DFT results

BaCa₂MgSi₂O₈ (P3̄m1, trigonal), holes in the valence band by HSE06 with spin–orbit coupling => maximum S²σ/τ at 300 K 12 ×10¹⁰ W/(m K² s), maximum S²σ/τ at 600 K 26 ×10¹⁰ W/(m K² s), maximum S²σ/τ at 900 K 33 ×10¹⁰ W/(m K² s)
MgGeF₆ (Fm3̄m, cubic), conduction electrons by HSE06 with spin–orbit coupling => maximum S²σ/τ at 300 K 3.2 ×10¹⁰ W/(m K² s), maximum S²σ/τ at 600 K 8.8 ×10¹⁰ W/(m K² s), maximum S²σ/τ at 900 K 16 ×10¹⁰ W/(m K² s)
MgHfPd₂Bi₂ (I4̄2d, tetragonal), holes in the valence band by r2SCAN with spin–orbit coupling (remark: The undoped crystal's own electrons and holes change the coefficient by 10 μV/K or more up to 10¹⁹ per cm³ at 300 K, up to 10²⁰ at 600 K and up to 10²⁰ at 900 K, and the second set's often at heavier doping and lower temperature too. Those values hang on the overlap, and on giving electrons and holes the same relaxation time. HSE06 gives these bands no gap) => max. power factor/τ (Seebeck magnitude ≥ 100 μV/K, T = 600 K) 13 ×10¹⁰ W/(m K² s), max. power factor/τ (Seebeck magnitude ≥ 100 μV/K, T = 900 K) 32 ×10¹⁰ W/(m K² s)
Ba₂SrMoO₆ (C2/m, monoclinic), conduction electrons by r2SCAN with spin–orbit coupling => maximum S²σ/τ at 300 K 13 ×10¹⁰ W/(m K² s), maximum S²σ/τ at 600 K 33 ×10¹⁰ W/(m K² s), maximum S²σ/τ at 900 K 44 ×10¹⁰ W/(m K² s)
NiP2Se6 (C2), holes by HSE06 with spin–orbit coupling => max. power factor/τ (Seebeck magnitude ≥ 100 μV/K, T = 300 K) 5.2 ×10¹⁰ W/(m K² s), max. power factor/τ (Seebeck magnitude ≥ 100 μV/K, T = 600 K) 19 ×10¹⁰ W/(m K² s)
hexagonal WC, conduction electrons by HSE06 with spin–orbit coupling => maximum S²σ/τ at 300 K 0.013 ×10¹⁰ W/(m K² s), maximum S²σ/τ at 600 K 0.028 ×10¹⁰ W/(m K² s), maximum S²σ/τ at 900 K 5e-06 ×10¹⁰ W/(m K² s)
Bi₂MoO₆ (Pca2₁, orthorhombic), conduction electrons by r2SCAN with spin–orbit coupling => maximum S²σ/τ at 300 K 7.4 ×10¹⁰ W/(m K² s), maximum S²σ/τ at 600 K 15 ×10¹⁰ W/(m K² s), maximum S²σ/τ at 900 K 19 ×10¹⁰ W/(m K² s)
Cd₃Te₂Se (Cc, monoclinic), holes in the valence band by HSE06 with spin–orbit coupling => maximum S²σ/τ at 300 K 6.0 ×10¹⁰ W/(m K² s), maximum S²σ/τ at 600 K 17 ×10¹⁰ W/(m K² s), maximum S²σ/τ at 900 K 30 ×10¹⁰ W/(m K² s)
MoSi2-type OsAl₂, holes in the valence band by r2SCAN with spin–orbit coupling (remark: The undoped crystal's own electrons and holes change the coefficient by 10 μV/K or more up to 10¹⁸ per cm³ at 600 K and up to 10¹⁹ at 900 K, and the second set's often at heavier doping and lower temperature too. Those values hang on the gap, and on giving electrons and holes the same relaxation time. HSE06 gives these bands a gap of 1.05 eV) => maximum S²σ/τ at 300 K 16 ×10¹⁰ W/(m K² s), maximum S²σ/τ at 600 K 52 ×10¹⁰ W/(m K² s), maximum S²σ/τ at 900 K 96 ×10¹⁰ W/(m K² s)
monazite-type CaSeO₄, conduction electrons by HSE06 with spin–orbit coupling => maximum S²σ/τ at 300 K 3.0 ×10¹⁰ W/(m K² s), maximum S²σ/τ at 600 K 8.1 ×10¹⁰ W/(m K² s), maximum S²σ/τ at 900 K 14 ×10¹⁰ W/(m K² s)
C2H4AgN5O5 (Cc), holes by r2SCAN with spin–orbit coupling (remark: The holes are so heavy that they may hop rather than move in bands, which the calculation assumes) => maximum S²σ/τ at 300 K 2.6 ×10¹⁰ W/(m K² s), maximum S²σ/τ at 600 K 2.1 ×10¹⁰ W/(m K² s), maximum S²σ/τ at 900 K 1.9 ×10¹⁰ W/(m K² s)
SrWN₃ (P1, triclinic), conduction electrons by HSE06 with spin–orbit coupling => maximum S²σ/τ at 300 K 12 ×10¹⁰ W/(m K² s), maximum S²σ/τ at 600 K 26 ×10¹⁰ W/(m K² s), maximum S²σ/τ at 900 K 36 ×10¹⁰ W/(m K² s)
Ag₂In₂SiSe₆ (Cc, monoclinic), conduction electrons by r2SCAN with spin–orbit coupling => maximum S²σ/τ at 300 K 1.6 ×10¹⁰ W/(m K² s), maximum S²σ/τ at 600 K 4.3 ×10¹⁰ W/(m K² s), maximum S²σ/τ at 900 K 7.6 ×10¹⁰ W/(m K² s)
WZ InP, holes in the valence band by HSE06 with spin–orbit coupling => max. power factor/τ (Seebeck magnitude ≥ 100 μV/K, T = 300 K) 6.1 ×10¹⁰ W/(m K² s), max. power factor/τ (Seebeck magnitude ≥ 100 μV/K, T = 600 K) 23 ×10¹⁰ W/(m K² s)
tetragonal Sr₂MgWO₆, conduction electrons by r2SCAN with spin–orbit coupling => maximum S²σ/τ at 300 K 25 ×10¹⁰ W/(m K² s), maximum S²σ/τ at 600 K 47 ×10¹⁰ W/(m K² s), maximum S²σ/τ at 900 K 53 ×10¹⁰ W/(m K² s)
BaTa₂O₆ (Pbam, orthorhombic), conduction electrons by r2SCAN with spin–orbit coupling => max. power factor/τ (Seebeck magnitude ≥ 100 μV/K, T = 300 K) 9.0 ×10¹⁰ W/(m K² s)
BaCaZr₂O₆ (Imm2, orthorhombic), conduction electrons by HSE06 with spin–orbit coupling => max. power factor/τ (Seebeck magnitude ≥ 100 μV/K, T = 300 K) 11 ×10¹⁰ W/(m K² s)
ZrGeSe₃S (Cmc2₁, orthorhombic), conduction electrons by HSE06 with spin–orbit coupling => maximum S²σ/τ at 300 K 12 ×10¹⁰ W/(m K² s), maximum S²σ/τ at 600 K 27 ×10¹⁰ W/(m K² s), maximum S²σ/τ at 900 K 36 ×10¹⁰ W/(m K² s)
hilgardite-1A (Ca2B5O9Cl·H2O) (P1), electrons by r2SCAN with spin–orbit coupling => maximum S²σ/τ at 300 K 3.2 ×10¹⁰ W/(m K² s), maximum S²σ/τ at 600 K 8.6 ×10¹⁰ W/(m K² s), maximum S²σ/τ at 900 K 15 ×10¹⁰ W/(m K² s)
CuTaO3 (R-3), holes by r2SCAN with spin–orbit coupling (remark: The undoped crystal's own electrons and holes change the coefficient by 10 μV/K or more up to 10¹⁸ per cm³ at 900 K, and the second set's often at heavier doping and lower temperature too. Those values hang on the gap, and on giving electrons and holes the same relaxation time. r2SCAN usually makes a gap too narrow. HSE06 gives these bands a gap of 2.93 eV; The holes are so heavy that they may hop rather than move in bands, which the calculation assumes) => maximum S²σ/τ at 300 K 14 ×10¹⁰ W/(m K² s), maximum S²σ/τ at 600 K 13 ×10¹⁰ W/(m K² s), maximum S²σ/τ at 900 K 12 ×10¹⁰ W/(m K² s)
SrAu2SnSe4 (I222), holes by HSE06 with spin–orbit coupling => maximum S²σ/τ at 300 K 3.9 ×10¹⁰ W/(m K² s), maximum S²σ/τ at 600 K 9.8 ×10¹⁰ W/(m K² s), maximum S²σ/τ at 900 K 16 ×10¹⁰ W/(m K² s)
K(HF)(H₂PO₄) (P2₁/c, monoclinic), holes in the valence band by r2SCAN with spin–orbit coupling (remark: The holes are so heavy that they may hop rather than move in bands, which the calculation assumes) => maximum S²σ/τ at 900 K 2.2 ×10¹⁰ W/(m K² s)
Al₇BN₈ (Cm, monoclinic), holes in the valence band by r2SCAN with spin–orbit coupling => max. power factor/τ (Seebeck magnitude ≥ 100 μV/K, T = 300 K) 7.8 ×10¹⁰ W/(m K² s)
chalcopyrite LiAlTe₂, holes in the valence band by r2SCAN with spin–orbit coupling => max. power factor/τ (Seebeck magnitude ≥ 100 μV/K, T = 300 K) 7.4 ×10¹⁰ W/(m K² s)
PdSnS (Pca2₁, orthorhombic), conduction electrons by r2SCAN with spin–orbit coupling (remark: The undoped crystal's own electrons and holes change the coefficient by 10 μV/K or more up to 10¹⁸ per cm³ at 300 K, up to 10¹⁹ at 600 K and up to 10²⁰ at 900 K, and the second set's often at heavier doping and lower temperature too. Those values hang on the gap, and on giving electrons and holes the same relaxation time. r2SCAN usually makes a gap too narrow. HSE06 gives these bands a gap of 0.33 eV) => maximum S²σ/τ at 300 K 11 ×10¹⁰ W/(m K² s), maximum S²σ/τ at 600 K 34 ×10¹⁰ W/(m K² s), maximum S²σ/τ at 900 K 59 ×10¹⁰ W/(m K² s)
InSiS₃ (P3̄1m, trigonal), holes in the valence band by r2SCAN with spin–orbit coupling => maximum S²σ/τ at 300 K 15 ×10¹⁰ W/(m K² s), maximum S²σ/τ at 600 K 31 ×10¹⁰ W/(m K² s), maximum S²σ/τ at 900 K 42 ×10¹⁰ W/(m K² s)
Cu₂In₂SeS₃ (C2, monoclinic), conduction electrons by HSE06 with spin–orbit coupling => maximum S²σ/τ at 300 K 1.4 ×10¹⁰ W/(m K² s), maximum S²σ/τ at 600 K 3.9 ×10¹⁰ W/(m K² s), maximum S²σ/τ at 900 K 6.9 ×10¹⁰ W/(m K² s)
CaP₃ (P1̄, triclinic), conduction electrons by r2SCAN with spin–orbit coupling (remark: The undoped crystal's own electrons and holes change the coefficient by 10 μV/K or more up to 10¹⁹ per cm³ at 300 K, up to 10¹⁹ at 600 K and up to 10²⁰ at 900 K, and the second set's often at heavier doping and lower temperature too. Those values hang on the gap, and on giving electrons and holes the same relaxation time. r2SCAN usually makes a gap too narrow. HSE06 gives these bands a gap of 0.33 eV) => maximum S²σ/τ at 300 K 1.4 ×10¹⁰ W/(m K² s), maximum S²σ/τ at 600 K 6.8 ×10¹⁰ W/(m K² s), maximum S²σ/τ at 900 K 16 ×10¹⁰ W/(m K² s)
In2AlN3 (Cmc21), electrons by r2SCAN with spin–orbit coupling => maximum S²σ/τ at 300 K 1.6 ×10¹⁰ W/(m K² s), maximum S²σ/τ at 600 K 4.3 ×10¹⁰ W/(m K² s), maximum S²σ/τ at 900 K 7.7 ×10¹⁰ W/(m K² s)
C₁₆H₁₆I₂O₁₄Zn₂ (C2, monoclinic), holes in the valence band by HSE06 with spin–orbit coupling (remark: The holes are so heavy that they may hop rather than move in bands, which the calculation assumes) => maximum S²σ/τ at 300 K 4.1 ×10¹⁰ W/(m K² s), maximum S²σ/τ at 600 K 3.8 ×10¹⁰ W/(m K² s), maximum S²σ/τ at 900 K 3.3 ×10¹⁰ W/(m K² s)
Bi₂MgTe₄ (R3̄m, rhombohedral), conduction electrons by HSE06 with spin–orbit coupling => maximum S²σ/τ at 300 K 2.9 ×10¹⁰ W/(m K² s), maximum S²σ/τ at 600 K 8.3 ×10¹⁰ W/(m K² s), maximum S²σ/τ at 900 K 16 ×10¹⁰ W/(m K² s)
wurtzite CdSe, conduction electrons by r2SCAN with spin–orbit coupling => maximum S²σ/τ at 300 K 1.2 ×10¹⁰ W/(m K² s), maximum S²σ/τ at 600 K 3.4 ×10¹⁰ W/(m K² s), maximum S²σ/τ at 900 K 6.2 ×10¹⁰ W/(m K² s)